HfPdNiAl [#216]; DFT (LDA); volume per atom 14.5 Å³/atom
Ca2MgSbAs [Cmc21], at 300 K; r²SCAN+rVV10; lattice contribution to the thermal conductivity along a within one grain of size 100 nm 2.9 W/m-K; intragrain lattice thermal conductivity along b for a grain size of 100 nm 1.5 W/m-K; c-axis lattice thermal conductivity of a single 100 nm grain 1.8 W/m-K
Sc$_4$S$_3$ [#65]; DFT-r2SCAN; ω$_p$ (E ∥ a) 2.6 eV; ħω_p,b 2.8 eV; Drude plasma energy ħω_p in the c direction 3.3 eV
SrCu$_3$O$_4$ [#65]; r²SCAN+U; percentage of the positive CTE contribution offset by negative-Grüneisen modes at 300 K (r2SCAN+U) 1 %; average linear thermal expansion coefficient at 300 K from r2SCAN+U in the full quasi-harmonic approximation 12.6 10⁻⁶/K; strength of the thermoelastic relaxation at 300 K from r2SCAN with a Hubbard U correction 10.48 parts per thousand